DFT results

compound & space group & method & result \\
\hline
AgAlP$_2$S$_6$ & P2/c & HSE06+D3 & unit cell volume 390.2 Å³; number of atoms in the cell 20; volume per atom 19.51 Å³ \\
MgCu2-type ScNi$_2$ & - & PBE0 & unit cell volume (24 atoms) 321.8 Å³ \\
Ta$_{27}$Fe$_{24}$Si (tantalum iron silicide) & R$\bar{3}$m & r²SCAN & unit-cell volume (hexagonal axes, Z = 3) 2285 Å³ \\
Pt$_2$Zr$_2$MoWS$_{12}$ & C2 & rev-vdW-DF2 & volume of the conventional unit cell 726.6 Å³; number of formula units Z 2 \\
Au$_3$AgIn$_3$Sb$_2$ (gold silver indium antimonide) & I$\bar{4}$m2 & HSE06 & volume of the unit cell 434.7 Å³; number of formula units Z 2; volume per atom 24.15 Å³ \\
ordered Cd$_{0.75}$Zn$_{0.25}$O & Pmn2$_1$ & HSE06 & cell volume 241.4 Å³; number of atoms in the cell 16; volume per atom 15.09 Å³ \\
TaIr$_2$B$_2$ (tantalum iridium boride) & Cc & PBE & unit cell volume 233.2 Å³; number of atoms in the cell 20 \\
Hf$_2$WCr$_2$Mo intermetallic & C2/m & r²SCAN & cell volume V 195.8 Å³; number of formula units Z 2; volume per atom 16.31 Å³ \\
Hf$_4$S$_3$SeTe$_4$ & P3m1 & LDA & volume of the conventional unit cell (12 atoms) 299.8 Å³; volume per atom 24.99 Å³ \\
manganese diboride & P6/mmm & PBEsol & unit cell volume 22.30 Å³; number of atoms in the cell 3; volume per atom 7.434 Å³ \\
TaNbN2 & Cmc21 & MS0 & unit-cell volume 171.9 Å³; number of formula units Z 4 \\
Ba2 O6 Ru1 Sc1 & Fm-3m & r2SCAN+rVV10 & conventional cell volume 534.4 Å³; number of formula units Z 4; volume per atom 13.36 Å³ \\
In$_2$Bi$_2$S$_2$SeTe$_3$ & Imm2 & MACE-MPA-0 (machine-learned potential) & unit-cell volume (20 atoms) 589.2 Å³; volume per atom 29.46 Å³ \\
CsBaTeF & P4/nmm & HSE06 & cell volume V (Z = 2) 276.3 Å³ \\
RbGa$_2$NbO$_6$ (rubidium gallium niobium oxide) & P6$_3$22 & r2SCAN+rVV10 & unit cell volume (Z = 2) 312.4 Å³ \\
SrPtAs (strontium platinum arsenide) & P6$_3$/mmc & WC & unit cell volume 140.2 Å³; number of atoms in the cell 6 \\
NaAcS2 & R-3m & r2SCAN+rVV10 & unit cell volume (hexagonal axes, 12 atoms) 323.4 Å³; volume per atom 26.95 Å³ \\
ZnCrN2 & P63mc & PET-OMat-S (machine-learned potential) & cell volume V 74.36 Å³; number of atoms in the cell 8; volume per atom 9.295 Å³ \\
BaSrHfSnO$_6$ & F$\bar{4}$3m & PBE & unit cell volume 573.2 Å³; number of formula units Z 4; volume per atom 14.33 Å³ \\
PdSnF6 & R-3 & PET-MAD-S 1.6 (machine-learned potential) & unit-cell volume (hexagonal axes) 339.0 Å³; number of formula units Z 3; volume per atom 14.13 Å³ \\
Mn$_2$Fe$_4$GeSi & R$\bar{3}$m & r²SCAN & unit cell volume (hexagonal axes, 24 atoms) 279.8 Å³ \\
RbBa$_2$Ta$_3$O$_{10}$ (rubidium barium tantalum oxide) & Amm2 & r²SCAN & unit cell volume (Z = 2) 464.0 Å³; volume per atom 14.50 Å³ \\
K$_2$CuBr$_2$Cl$_2$ & Fmmm & r2SCAN+U+rVV10 & unit-cell volume (Z = 4) 833.0 Å³ \\
NaK$_3$TiS$_4$ (sodium potassium titanium sulfide) & P$\bar{4}$3m & r²SCAN & unit cell volume (Z = 1) 403.5 Å³; volume per atom 44.84 Å³ \\
ZrCrAs & Pnma & r²SCAN & unit cell volume 202.2 Å³; number of atoms in the cell 12 \\
ordered Na$_{0.25}$Li$_{0.75}$H & Pm$\bar{3}$m & PET-MAD-S 1.6+D3(BJ) (machine-learned potential) & unit-cell volume 73.47 Å³; number of atoms in the cell 8 \\
PbSn$_2$Se$_3$ (lead tin selenide) & P$\bar{3}$m1 & N12 & volume of the conventional unit cell (Z = 1) 164.9 Å³; volume per atom 27.49 Å³ \\
Mg3Cd2ZnTe6 & P-4m2 & HSE06 & cell volume V (Z = 1) 400.7 Å³ \\
TaCo3 & R-3m & PBEsol & unit cell volume (hexagonal axes) 415.0 Å³; number of atoms in the cell 36 \\
hexagonal close-packed osmium & - & PBE & unit cell volume (2 atoms) 28.62 Å³ \\
Cu2ZnBr4 & P-42m & PBEsol & volume of the unit cell 170.3 Å³; number of atoms in the cell 7 \\
FeNb2O6 & C2/m & HSE06 & cell volume V (18 atoms) 223.5 Å³ \\